Calculated properties

beta-lanthanum scandium borate (R32) (at 600 K) was studied in r²SCAN, where its median free path (heat carriers) equals 1.7 nm, its median speed (heat carriers) equals 2.5 km/s and its median lifetime (heat carriers) equals 0.66 ps.
orthorhombic dysprosium orthoaluminate (at 300 K) was studied in r²SCAN, where its median free path (heat carriers) equals 94 nm, its median speed (heat carriers) equals 3.3 km/s and its median lifetime (heat carriers) equals 25 ps.
Within r²SCAN+rVV10, chalcopyrite-ordered In<sub>0.5</sub>Ga<sub>0.5</sub>As (at 600 K) is found to have a median free path (heat carriers) of 120 nm, a median speed (heat carriers) of 2.4 km/s and a median lifetime (heat carriers) of 46 ps.
Within r²SCAN, Mg3ZnO4 (P4/mmm) (at 300 K) is found to have a median free path (heat carriers) of 68 nm, a median speed (heat carriers) of 5.0 km/s and a median lifetime (heat carriers) of 15 ps.
Within r²SCAN+rVV10, In2Se3 (I41md) (at 300 K) is found to have a median free path (heat carriers) of 20 nm, a median speed (heat carriers) of 1.3 km/s and a median lifetime (heat carriers) of 14 ps.
Within r²SCAN, arsenopyrite-type RuSbTe (at 600 K) is found to have a median free path (heat carriers) of 41 nm, a median speed (heat carriers) of 2.5 km/s and a median lifetime (heat carriers) of 15 ps.
Within r²SCAN, cubic ordered In<sub>0.25</sub>Al<sub>0.75</sub>P (P-43m) (at 300 K) is found to have a median free path (heat carriers) of 190 nm, a median speed (heat carriers) of 3.2 km/s and a median lifetime (heat carriers) of 63 ps.
Within r²SCAN, monoclinic Cu<sub>2</sub>BS<sub>3</sub> (Cc) (at 300 K) is found to have a median free path (heat carriers) of 130 nm, a median speed (heat carriers) of 3.1 km/s and a median lifetime (heat carriers) of 38 ps.
Within r²SCAN, triclinic copper(II) niobate (P-1) (at 300 K) is found to have a median free path (heat carriers) of 23 nm, a median speed (heat carriers) of 3.0 km/s and a median lifetime (heat carriers) of 7.3 ps.
Within r²SCAN+rVV10, Cd5SeS4 (R3m) (at 300 K) is found to have a median free path (heat carriers) of 86 nm, a median speed (heat carriers) of 1.8 km/s and a median lifetime (heat carriers) of 45 ps.
L12 Mn<sub>3</sub>Ge (at 600 K) was studied in r²SCAN, where its median free path (heat carriers) equals 6.4 nm, its median speed (heat carriers) equals 2.4 km/s and its median lifetime (heat carriers) equals 2.5 ps.
Within r²SCAN, orthorhombic Mg<sub>3</sub>Nb<sub>2</sub>O<sub>8</sub> (Cmce) (at 600 K) is found to have a median free path (heat carriers) of 23 nm, a median speed (heat carriers) of 3.7 km/s and a median lifetime (heat carriers) of 5.7 ps.
Within r²SCAN+rVV10, Ca2GeS4 (Pnma) (at 600 K) is found to have a median free path (heat carriers) of 19 nm, a median speed (heat carriers) of 2.3 km/s and a median lifetime (heat carriers) of 6.8 ps.
monoclinic YSbF<sub>8</sub> (P2<sub>1</sub>/m) (at 300 K) was studied in r²SCAN, where its median free path (heat carriers) equals 8.8 nm, its median speed (heat carriers) equals 2.1 km/s and its median lifetime (heat carriers) equals 4.0 ps.
Within r²SCAN+rVV10, hexagonal Ba<sub>2</sub>Zn<sub>2</sub>Sb<sub>2</sub>O (P6<sub>3</sub>/mmc) (at 600 K) is found to have a median free path (heat carriers) of 10 nm, a median speed (heat carriers) of 1.9 km/s and a median lifetime (heat carriers) of 5.6 ps.
Within r²SCAN, CuBe2GaSe4 (I-42m) (at 300 K) is found to have a median free path (heat carriers) of 180 nm, a median speed (heat carriers) of 2.5 km/s and a median lifetime (heat carriers) of 62 ps.